## GdCoGa2 (space group Cmmm)
r²SCAN results
density: 8.10 g/cm3
energy relative to competing phases: 49 meV per atom
E_coh per atom: 4.11 eV/atom
N(EF): 0.56 per eV per atom

## amorphous Si64Al36 oxynitride with 32% N
r²SCAN+rVV10 results
remark: a learned potential made the glass
density: 2.743 g/cm3
modulus of elasticity in tension: 131.710 GPa
mean cationic coordination number ⟨CN⟩: 4.076
mean bond length: 1.731 angstrom
formation energy per atom: -2.334 eV/atom

## ScAlZrSe₅ (space group P6₃mc, No. 186)
r²SCAN+rVV10 results
density: 4.81 g/cm3
energy relative to competing phases: 123 meV per atom
E_coh per atom: 4.83 eV/atom

## CuMg₃SbF₅ (space group P2₁, No. 4)
r²SCAN+rVV10 results
density: 4.49 g/cm3
energy relative to competing phases: 68 meV per atom
E_coh per atom: 4.57 eV/atom
N(EF): 0.07 per eV per atom

## Ni₂CuIn (space group P4/mmm, No. 123)
r²SCAN results
density: 9.513 g/cm3
mean nearest-neighbour (NN) spacing: 2.603 angstrom
lattice parameter a: 3.821 angstrom
c: 3.536 angstrom
shortest interatomic distance involving Ni: 2.603 angstrom

## glassy Hf₀.₇₃Si₀.₂₁Zr₀.₀₆O₁.₃₆N₀.₄₃
r²SCAN+rVV10 results
remark: a learned potential made the glass
density: 8.174 g/cm3
modulus of elasticity in tension: 147.286 GPa
mean cationic coordination number ⟨CN⟩: 5.744
mean bond length: 2.062 angstrom
formation energy per atom: -3.025 eV/atom

## glassy Ge₂₂As₃₂Te₁₆Se₃₀ (at.%)
r²SCAN+rVV10 results
remark: a learned potential made the glass
density: 4.693 g/cm3
modulus of elasticity in tension: 19.798 GPa
mean coordination number: 2.767
mean bond length: 2.488 angstrom
formation energy per atom: -0.027 eV/atom

## CaRu3B2 (space group P6/mmm)
r²SCAN results
density: 7.66 g/cm3

## amorphous As39Ge6Te55
r²SCAN+rVV10 results
remark: a learned potential made the glass
density: 5.336 g/cm3
modulus of elasticity in tension: 20.636 GPa
mean coordination number: 2.573
mean bond length: 2.640 angstrom
formation energy per atom: 0.104 eV/atom

## Mo₉Si (space group P6₃/mmc, No. 194)
r²SCAN results
density: 9.39 g/cm3
energy relative to competing phases: 331 meV per atom
E_coh per atom: 5.33 eV/atom
N(EF): 0.58 per eV per atom

## C₈H₆CdCl₂N₄ (space group Cmcm, No. 63)
r²SCAN+rVV10 results
density: 2.26 g/cm3

## MgMoF₆ (space group R3̄, No. 148)
r²SCAN+U results
density: 3.67 g/cm3
energy relative to competing phases: -35 meV per atom

## SiSe₄ (space group P4̄, No. 81)
r²SCAN+rVV10 results
density: 4.35 g/cm3
energy relative to competing phases: 138 meV per atom
E_coh per atom: 3.29 eV/atom

## Y2FeCo2 (space group Immm)
r²SCAN results
density: 6.45 g/cm3
energy relative to competing phases: 60 meV per atom
E_coh per atom: 4.54 eV/atom
N(EF): 0.66 per eV per atom

## KLaCu₂Sb₂S₆ (space group Pmn2₁, No. 31)
r²SCAN results
density: 4.29 g/cm3
energy relative to competing phases: 6 meV per atom
E_coh per atom: 3.91 eV/atom

## Ca₂ZnGa₃ (space group Cm, No. 8)
r²SCAN results
density: 4.73 g/cm3
energy relative to competing phases: -1 meV per atom
E_coh per atom: 2.91 eV/atom
N(EF): 0.31 per eV per atom